FeNb2Se4 (C2/m) by DFT-r2SCAN → largest on-site spin moment (sphere-integrated) 3.24 Bohr magnetons
Ba2Mn2PuN6 (R-3m, #166) by DFT-r2SCAN → largest on-site spin moment (sphere-integrated) 3.52 Bohr magnetons
TlAgPaTe3 (Cmcm) by r2SCAN+rVV10 → largest on-site spin moment (sphere-integrated) 1.08 Bohr magnetons
Ti12GaAl3 (Pmmm, #47) by DFT-r2SCAN → largest on-site spin moment (sphere-integrated) 0.66 Bohr magnetons
AgV2O6 (C2/c, #15) by DFT-r2SCAN → largest on-site spin moment (sphere-integrated) 0.41 Bohr magnetons
CaLaMg (I4mm, #107) by DFT-r2SCAN → largest on-site spin moment (sphere-integrated) 0.20 Bohr magnetons
La3InSn2 (Pnma) by DFT-r2SCAN → largest on-site spin moment (sphere-integrated) 0.17 Bohr magnetons, avg. spin splitting (VBM − 1 eV to VBM) 0.021 eV, avg. spin splitting (CBM to CBM + 1 eV) 0.021 eV, highest degree of spin polarisation of an electric current 36 %, energy of the lowest competing magnetic order relative to the lowest altermagnetic order 2.4 meV per magnetic atom
Na2Ni3(PO4)2(OH)2 (C2/m, #12) by r2SCAN+U → largest on-site spin moment (sphere-integrated) 1.69 Bohr magnetons
Ti6FeGe2 (P-62m, #189) by DFT-r2SCAN → largest on-site spin moment (sphere-integrated) 0.51 Bohr magnetons
NaMn2VF8 (Cmmm) by r2SCAN+U → largest on-site spin moment (sphere-integrated) 4.23 Bohr magnetons